[PBEsol] CsCl-type TiOs: unit cell volume = 28.70 Å³, number of atoms in the cell = 2
[PET-OMat-S (machine-learned potential)] Sc2VPd3 (#10): unit cell volume (6 atoms) = 103.5 Å³
[optPBE-vdW] AgZn4 (#12): cell volume V = 159.8 Å³, number of atoms in the cell = 10, volume per atom = 15.98 Å³
[r2SCAN] Sc6IrTeSe (P-62c): unit-cell volume = 382.2 Å³, number of atoms in the cell = 18
[AM05] V6CoNi (Pm-3): volume of the unit cell = 97.26 Å³, number of atoms in the cell = 8, volume per atom = 12.16 Å³
[PBE] Ga5PAs4 (#160): unit cell volume (hexagonal axes) = 694.0 Å³, number of formula units Z = 3, volume per atom = 23.13 Å³
[PBE] 2H-SiC (P63mc): volume of the conventional unit cell (4 atoms) = 41.89 Å³
[r2SCAN] K2Si4O9 (R3m): cell volume (hexagonal axes, 135 atoms) = 2425 Å³, volume per atom = 17.96 Å³
[Stillinger-Weber (force field)] HgTe (Cm): unit cell volume (12 atoms) = 404.4 Å³
[PBEsol] BaPdSi2Ge (#42): cell volume = 399.2 Å³, number of atoms in the cell = 20, volume per atom = 19.96 Å³
[r2SCAN+rVV10] BiTe2 (#12): cell volume V = 442.7 Å³, number of atoms in the cell = 12
[PBE] Co2Cu2Al (I4/mmm): cell volume V = 116.5 Å³, number of formula units Z = 2, volume per atom = 11.65 Å³
[r2SCAN] Y2NbIr4Ge3 (#115): volume of the unit cell = 181.2 Å³, number of atoms in the cell = 10
[PET-OMat-S (machine-learned potential)] SnSi2CGe2 (#156): volume of the unit cell (12 atoms) = 239.4 Å³
[PBE] ordered Sb2Se0.5S2.5 (#11): cell volume = 538.3 Å³, number of atoms in the cell = 20
[r2SCAN+D3(BJ)] Te2SbAsCl2 (#8): volume of the unit cell (Z = 4) = 702.7 Å³, volume per atom = 29.28 Å³
[r2SCAN] InWO4 (#12): volume of the unit cell = 286.6 Å³, number of formula units Z = 4
[HSE06] Sr3Ca5N4Se (#8): unit-cell volume = 635.6 Å³, number of atoms in the cell = 26, volume per atom = 24.45 Å³
[r2SCAN] Li4Mg4Ge3Se12 (#7): unit-cell volume = 1148 Å³, number of formula units Z = 2, volume per atom = 24.95 Å³
[PBEsol] Ba2In (#62): conventional cell volume = 495.4 Å³, number of atoms in the cell = 12, volume per atom = 41.28 Å³
[PBE] In5N4As (#44): volume of the unit cell = 363.0 Å³, number of formula units Z = 2
[r2SCAN] RbNa2ScF6 (Pc): unit cell volume (Z = 2) = 292.8 Å³
[r2SCAN] Au2Al (#62): volume of the conventional unit cell = 197.8 Å³, number of formula units Z = 4
[HISS] Sc2SnS4 (#12): unit cell volume (Z = 2) = 328.6 Å³, volume per atom = 23.47 Å³